PBEsol+DMFT gives a (110)-cut slab of Al<sub>2</sub>CoFe (around 8 angstroms thick, outermost cobalt swapped out for iridium) a coefficient of the T-linear term in the electronic heat capacity of 25.240 mJ/(mol K²).
r²SCAN+rVV10 gives Ba2Ca2BiSbN (I4mm) an energy above the hull (EAH) of 64 meV per atom, a cohesion energy of 3.89 eV/atom, an electronic density of states at the Fermi level N(E<sub>F</sub>) of 0.49 per eV per atom, a band value of the electronic specific heat coefficient of 7.98 mJ/(mol K²), a density of 5.33 g/cm3 and a formation energy with SOC of -1.190 eV/atom.
r2SCAN gives GaV<sub>4</sub>PN<sub>2</sub> (P-6m2, no. 187) an energy above the hull (EAH) of 101 meV per atom, a cohesion energy of 5.24 eV/atom, an electronic density of states at the Fermi level N(E<sub>F</sub>) of 0.61 per eV per atom, a band value of the electronic specific heat coefficient of 11.60 mJ/(mol K²) and a density of 6.09 g/cm3.
r2SCAN predicts that Ag<sub>4</sub>Y<sub>3</sub>Si<sub>4</sub> (Immm, no. 71) has an energy above the hull (EAH) of 45 meV per atom, a cohesion energy of 4.36 eV/atom, an electronic density of states at the Fermi level N(E<sub>F</sub>) of 0.37 per eV per atom, a band value of the electronic specific heat coefficient of 9.7 mJ/(mol K²) and a density of 6.17 g/cm3.